r2SCAN+rVV10 predicts that Ba6IrO2 in C2/c has a mean Bader basin volume (Ba) of 49.3 Å³, a mean Bader basin volume (Ir) of 47.4 Å³ and a mean Bader basin volume (O) of 20.2 Å³.

DFT-r2SCAN predicts that Co4Ni7Pt in P-1 has a mean Bader basin volume (Co) of 10.5 Å³, a mean Bader basin volume (Ni) of 10.6 Å³ and a mean Bader basin volume (Pt) of 16.3 Å³.

r2SCAN+rVV10 predicts that K2Se6Sm2U in C2/m has a mean Bader basin volume (K) of 22.2 Å³, a mean Bader basin volume (Sm) of 18.7 Å³, a mean Bader basin volume (U) of 20.8 Å³ and a mean Bader basin volume (Se) of 40.1 Å³.

DFT-r2SCAN predicts that LaRh6Sn4 in P-6m2 has a mean Bader basin volume (La) of 21.6 Å³, a mean Bader basin volume (Rh) of 18.8 Å³ and a mean Bader basin volume (Sn) of 17.1 Å³.

DFT-r2SCAN gives Sr2Pd4Ga3 in Cmce a mean Bader basin volume (Sr) of 17.6 Å³, a mean Bader basin volume (Pd) of 22.0 Å³ and a mean Bader basin volume (Ga) of 16.6 Å³.

DFT-r2SCAN predicts that Mg5TiZn6 in Cmmm has a mean Bader basin volume (Mg) of 6.3 Å³, a mean Bader basin volume (Ti) of 12.7 Å³ and a mean Bader basin volume (Zn) of 26.3 Å³.

DFT-r2SCAN predicts that Co8MnS8 in Fm-3m has a mean Bader basin volume (Co) of 10.9 Å³, a mean Bader basin volume (Mn) of 10.9 Å³ and a mean Bader basin volume (S) of 19.1 Å³.

DFT-r2SCAN predicts that NbO2 in P-1 has a mean Bader basin volume (Nb) of 10.4 Å³ and a mean Bader basin volume (O) of 13.9 Å³.